Simulation summary

1. Sr2CaWO6 (space group P21/c): PBE+D3 unit cell volume (20 atoms) 277.6 Å³
2. monoclinic IrSbSe4 (space group C2/m, #12): r2SCAN+rVV10 unit cell volume (24 atoms) 590.9 Å³, volume per atom 24.62 Å³
3. cubic LaPd2 (space group Fd-3m, #227): GGA-PBE unit cell volume (24 atoms) 490.1 Å³
4. orthorhombic NbNiP2 (space group Pnma, #62): GGA-PBE unit cell volume 221.4 Å³, number of atoms in the cell 16
5. monoclinic InAuI2 (space group C2/m, #12): GGA-PBEsol unit cell volume 301.9 Å³, number of formula units Z 2
6. BaPt4In6 (space group P-6m2): r2SCAN meta-GGA unit cell volume (Z = 1) 236.7 Å³
7. tetragonal Au2Bi2O2SSe (space group P4mm, #99): HSE06+D3 unit cell volume (Z = 1) 143.6 Å³, volume per atom 17.95 Å³
8. trigonal Na2Li7Mg3Au6In3Sn3 (space group P3m1, #156): r2SCAN+rVV10 unit cell volume 437.0 Å³, number of atoms in the cell 24, volume per atom 18.21 Å³